Simulation summary

With r²SCAN+rVV10, we obtain for amorphous silicon lanthanum aluminum oxynitride (La/(Si+La+Al) = 0.19, Al/(Si+La+Al) = 0.14, N/(N+O) = 0.6) (remark: a learned potential made the glass) a mean Born charge (Al) of 2.72 e, a mean Born charge (La) of 4.01 e, a mean Born charge (N) of -2.46 e, a mean Born charge (O) of -2.12 e and a mean Born charge (Si) of 3.20 e.
With r²SCAN+rVV10, we obtain for a-Ca0.4Al0.37Si0.23O1.42 (remark: a learned potential made the glass) a mean Born charge (Al) of 2.59 e, a mean Born charge (Ca) of 2.36 e, a mean Born charge (O) of -1.84 e and a mean Born charge (Si) of 2.98 e.
Calculations on amorphous Si49Y30Al21 oxynitride with 32% N with r²SCAN+rVV10 (remark: a learned potential made the glass) yield a mean Born charge (Al) of 2.73 e, a mean Born charge (N) of -2.37 e, a mean Born charge (O) of -2.04 e, a mean Born charge (Si) of 3.16 e and a mean Born charge (Y) of 3.67 e.
With r²SCAN+rVV10, we obtain for a-Si0.55P0.23Al0.22O2.01 (remark: a learned potential made the glass) a mean Born charge (Al) of 2.70 e, a mean Born charge (O) of -1.57 e, a mean Born charge (P) of 3.47 e and a mean Born charge (Si) of 3.19 e.
With r²SCAN+rVV10, we obtain for amorphous Si36Ca35Al29 oxide (remark: a learned potential made the glass) a mean Born charge (Al) of 2.64 e, a mean Born charge (Ca) of 2.35 e, a mean Born charge (O) of -1.79 e and a mean Born charge (Si) of 3.04 e.